Simulation summary

F7Mn2O2Rb3 in No. 15 / PBE+U (remark: another spin order may be lower) / magnetic moment per formula unit 6.01 μB
LaYSc4 in Cmcm / r²SCAN / magnetic moment 0.00 μB/formula unit